Mg3La4Ge (P4/mmm, No. 123) / PET-OMAD-S (machine-learned potential) / lowest optical phonon at the zone centre (negative if imaginary) 46.04 cm⁻¹
C (Fd-3m), interstitial H / r2SCAN / transition level above valence band (+1/0) 0.97 eV / transition level above valence band (0/-1) 3.36 eV
Rb3CuF7 (P4/mbm, No. 127) / r2SCAN / mean Bader charge (Rb) 0.92 e / mean Bader charge (Cu) 1.81 e / mean Bader charge (F) -0.65 e
Sr3Cu2Au4 (C2/m, No. 12) / r2SCAN / electrons per atom (filled shells, Cu 3d) 9.9 / band centre from the Fermi level (filled shells, Cu 3d) -2.60 eV / electrons per atom (filled shells, Au 5d) 9.8 / band centre from the Fermi level (filled shells, Au 5d) -4.73 eV
CH6ClNO (Pbcm, No. 57) / r2SCAN+rVV10 / electron mass (along c) 0.57 m_e / electron mass (along b) 0.68 m_e / electron mass (along a) 1.2 m_e
La2NiGa (P21/m) / r2SCAN / volume 25.6 Å³/atom
Al0.6875Ga0.3125P/Al0.0625Ga0.9375P on GaP(110) / HSE06 + SOC / electron barrier from the first layer into the second 0.390 eV / hole barrier from the first layer into the second -0.361 eV / calculated first layer's gap 2.19 eV / calculated second layer's gap 2.22 eV
La2Ta2O7F2 (C2/m, No. 12) / r2SCAN / shear modulus 53.9 GPa / Young's modulus 142 GPa / Poisson ratio 0.32 / density 7.06 g/cm³ / hydrostatic bulk modulus 120 GPa / universal anisotropy index 1.9
KMgAlSb2 (C2/m, No. 12) / r2SCAN+rVV10 / energy above hull 54 meV/atom / cohesive energy 2.90 eV/atom / density 3.58 g/cm³ / formation energy with spin-orbit coupling -0.486 eV/atom
Ti3Mo5 (Fmmm, No. 69) / PBEsol (remark: without LO-TO splitting) / highest zone-center phonon 307 cm-1
Na3ErTm2S6 (C2/m, No. 12) / r2SCAN shifted to the HSE06 gap / refractive index at long wavelengths 2.20 / electronic permittivity 4.86 / refractive index at 589 nm 2.30 / birefringence at long wavelengths 0.110 / birefringence at 589 nm 0.135 / Abbe number 17
Ca2Sn (Pnma), electrons / HSE06 + SOC / highest power factor over relaxation time (300 K) 12 ×10¹⁰ W/(m K² s) / highest power factor over relaxation time (600 K) 31 ×10¹⁰ W/(m K² s) / highest power factor over relaxation time (900 K) 53 ×10¹⁰ W/(m K² s)